First-principles data

formula  space group  method  electron effective mass m* [m_0]
Sc4TiO4Se4  C2/m  r2SCAN  0.28
MgPdO3  P63/mmc  PBEsol  1.59
RhK₂F₆  P3̄m1, #164  r2SCAN  13.00
Dy(IO₃)₃·2H₂O  P1̄, #2  r2SCAN+rVV10  2.00